Simulation summary

CaBiO3 [P2_1/c]
functional: HSE06 + SOC
undoped Seebeck coefficient (best conducting, 900 K): -63 μV/K
undoped Seebeck coefficient (second, 900 K): -298 μV/K
undoped Seebeck coefficient (third, 900 K): -723 μV/K

Sr2CoSbO6 [C2/m]
functional: r2SCAN+U
hole mass (along b): 0.55 m_e
hole mass (at 2° from c): 1.2 m_e
hole mass (at 2° from the normal to the bc plane): 21 m_e

Cs2SrU2O7 [I4/mmm]
functional: r2SCAN+U
energy above hull: 0.0 meV/atom
density: 6.91 g/cm³

Zr9Pd11 [I4/m]
functional: DFT (r2SCAN)
permittivity at 633 nm (ε1): -1.2
permittivity at 633 nm (ε2): 15

Ag2GaBSe4 [I-4]
functional: r2SCAN shifted to the HSE06 gap
refractive index at long wavelengths: 2.73
electronic permittivity: 7.43
refractive index at 589 nm: 3.05
birefringence at long wavelengths: 0.061
birefringence at 589 nm: 0.029
onset of direct absorption at 1 per μm: 2.10 eV

lead metavanadate [C2/m], evaluated at temperature T = 300 K
functional: r2SCAN+rVV10
frequency below which heat is carried in 100 nm grains (50%): 105 cm-1
frequency below which heat is carried in 100 nm grains (90%): 591 cm-1

La2AgAu3Zn4 [P-4m2]
functional: DFT (r2SCAN)
field gradient Vzz (La): 5.31 ×10²¹ V/m²
field gradient's asymmetry (La): 0.14
quadrupole coupling size (La): 26.4 MHz
highest NQR line (La): 5.65 MHz
field gradient's asymmetry (Ag): 0.00

HfPt2Zn [I4/mmm]
functional: DFT (r2SCAN)
states at the Fermi level per eV per atom of its element (Hf 5d): 0.12
states at the Fermi level per eV per atom of its element (Pt 5d): 0.042
states at the Fermi level per eV per atom of its element (Zn 3d): 0.002